First-principles data

I41/amd Zr9S2(101) on P-3m1 CaMg2Sb2(0001) | r2SCAN+rVV10 (remark: this method failed a lab check: work of separation) | work of separation 1.80 J/m²
NaGa2UI8 in P2/m | r2SCAN+U | nearest neighbours (Ga–I) 2.90 Å | nearest neighbours (U–I) 3.04 Å | nearest neighbours (Na–I) 3.17 Å
YRh₂GeSi(103) surface in I4mm, Rh termination above Si | DFT (r2SCAN) | work function 4.3 eV
Hf in Im-3m | DFT (r2SCAN) | absorption of a small sphere in water (400 to 700 nm) 26 μm²/μm³ | absorption of a small sphere in water (700 to 1350 nm) 5.6 μm²/μm³
CoC4N6 in Pnnm | r2SCAN shifted to the HSE06 gap | refractive index at 589 nm (along a) 1.54 | refractive index at 589 nm (along b) 1.59 | refractive index at 589 nm (along c) 2.06
TlPb₂NpBr₈ in P2/m | r2SCAN+rVV10 shifted to the HSE06 gap | onset of direct absorption at 1 per μm 3.30 eV | calculated onset above band gap 0.19 eV | direct absorption at 589 nm 0.00 per μm | efficiency of an ideal solar cell 0.5 μm thick by direct absorption 2.2 %
Al₂GeS(101) surface in I4̄2d, half a layer of Al termination above S, Al and Ge, from the bulk band edges | DFT (r2SCAN) | surface electron affinity 3.6 eV
HfNb3S2 in P4mm | r2SCAN+rVV10 | density 8.18 g/cm³ | energy above competing phases 70 meV/atom | cohesive energy 6.46 eV/atom | states at Fermi level 0.50 per eV per atom
C2/m CoGe(001) on P-4m2 InGaSb2(112) [zincblende (110)] | r2SCAN+rVV10 | shortest distance across 2.33 Å | interface dipole -0.582 eV
C3H3AgN2 in Pbca | r2SCAN+rVV10 | energy above hull 303 meV/atom | cohesive energy 4.64 eV/atom | density 3.00 g/cm³
CoRh₂Se₂S₂ in Imma | r2SCAN+rVV10 | density of states within about 0.4 eV of the Fermi level 0.618 states/eV per atom
Cd₄Te₃Se in R3m | HSE06+SOC | undoped conductivity over relaxation time (a, 600 K) 0.00039 ×10¹⁸ per Ω m s | undoped conductivity over relaxation time (a, 900 K) 0.013 ×10¹⁸ per Ω m s | undoped conductivity over relaxation time (c, 600 K) 0.00030 ×10¹⁸ per Ω m s | undoped conductivity over relaxation time (c, 900 K) 0.010 ×10¹⁸ per Ω m s
CaSc₂Te₄ in P2/m, hole-type charge carriers | r2SCAN+SOC (remark: The undoped crystal's own electrons and holes change the coefficient by 10 μV/K or more up to 10¹⁸ per cm³ at 300 K, up to 10¹⁹ at 600 K and up to 10²⁰ at 900 K, and the second set's often at heavier doping and lower temperature too. Those values hang on the gap, and on giving electrons and holes the same relaxation time. r2SCAN usually makes a gap too narrow. HSE06 gives these bands a gap of 0.54 eV) | highest power factor over relaxation time (300 K) 3.3 ×10¹⁰ W/(m K² s) | highest power factor over relaxation time (600 K) 11 ×10¹⁰ W/(m K² s) | highest power factor over relaxation time (900 K) 19 ×10¹⁰ W/(m K² s)
Nb₁₂InSb₃ in Pmmm | DFT (r2SCAN) | nearest neighbours (Nb–Nb) 2.61 Å | nearest neighbours (Nb–Sb) 2.95 Å | nearest neighbours (Nb–In) 2.96 Å
SrCuIrO₆ in C2 | DFT (r2SCAN) | gap slope with pressure -9.7 meV/GPa | calculated gap slope with log volume 0.81 eV | calculated least direct gap slope with log volume 0.55 eV | log moment slope with log volume 0.13 | hydrostatic bulk modulus 83.3 GPa
BaTe(100) on top of GeS(001) | r2SCAN+rVV10 with HSE06 band edges | valence offset (film less substrate) 0.104 eV | conduction offset (film less substrate) 0.459 eV
Hg₅Se₂Te₃ in R3m | optB88-vdW | formation energy -0.1 eV per atom
BaIr₆Al₁₂ in R3̄m | DFT (r2SCAN) | interband ε2 (0.5 eV) 55 | interband ε2 (0.75 eV) 37 | interband ε2 (1 eV) 29 | interband ε2 (1.25 eV) 17 | interband ε2 (1.5 eV) 11 | interband ε2 (2 eV) 11
Fe2PtMn3Ni2 in R3m | DFT (r2SCAN) | density of states within about 0.2 eV of the Fermi level 0.677 states/eV per atom | spin polarisation near the Fermi level -52.32 % | largest spin moment on one atom 3.769 μB
La₂PdScO₆ in C2/m | DFT (r2SCAN) | distance to the next valence band of its spin 0.82 eV
HoYCr₂O₈ in F222 | r2SCAN+U | electron mass (along a) 2.3 m_e | electron mass (along c) 6.9 m_e | electron mass (along b) 7.0 m_e
zincblende BAs in F4̄3m, diffusion of boron-site zinc via boron vacancies, charge state -4 | hybrid DFT (HSE06) (remark: The guest and the vacancy have formal charges of one sign, so they may repel, and be kept together only by the definition; In r2SCAN a form with the empty site further from the guest, or the host further rearranged, lies up to 0.2 eV below the lowest compact form; The r2SCAN search in 216 sites also met a path whose top is at only about 3.1 eV) | migration barrier (in all three dimensions) 3.96 eV | top of the highest hop in which the guest moves 1.42 eV
CsPtNpS3 in Cmcm | r2SCAN+rVV10 | states at the Fermi level 0.31 per eV per atom
amorphous aluminum silicon oxynitride (Al₀.₅₈Si₀.₄₂O₀.₆₈₄N₀.₆₈₄) | r2SCAN+rVV10 (remark: a learned potential made the glass; this method failed its lab check; its conductivities tend to be low) | Allen-Feldman thermal conductivity (600 K) 1.67 W/(m K)
YCd₂SbO₆ in R3 | r2SCAN+SOC | valence spin splitting 7 meV | valence spin splitting coefficient α 0.07 eV Å | conduction spin splitting 0.00 meV
K₂Mg₂Si₂O₇ in P3̄1m, neutral magnesium vacancy defect, 39-atom cell, from the pure elements | r2SCAN+D3(BJ) | formation energy 10.2 eV
TlMnF₃ in Pm3̄m, +1% uniaxial strain along [001] | LDA+U | largest spin moment on one atom 4.514 μB; vs measured: unstrained TlMnF3 (cubic perovskite, Pm-3m): ordered moment 4.9 μB (for Mn, 4.2 K, neutron diffraction)
TaS2 in P63/mmc | r2SCAN+rVV10 | quadrupole coupling size (S) 5.98 MHz | highest NQR line (S) 2.99 MHz
C₁₅H₉BrMnN₃O₃ in P1̄ | r2SCAN+rVV10 | energy above hull 251 meV/atom | cohesive energy 5.37 eV/atom | density 1.90 g/cm³
BaZnIn₂Sn in Imm2 | DFT (r2SCAN) | states at Fermi level with spin-orbit coupling 0.26 per eV per atom
CaNiGeSi in Cmcm | DFT (r2SCAN) | field gradient Vzz (Si) -3.44 ×10²¹ V/m² | field gradient's asymmetry (Si) 0.31
Ba5CrN5 in C2/m, (001) surface, ending in Ba over N, from the bulk band edges | hybrid DFT (HSE06) | surface electron affinity 2.2 eV